Calculated properties

Compound  Space group  Case  Functional  Remark  E_TS for N₂ dissociation in r2SCAN [eV]
Nd2Ni2S  R-3m  (01-15) surface  r²SCAN  on (01−15), next to Nd and Ni, at a higher saddle than the lowest, with the bond at 1.78 Å  0.11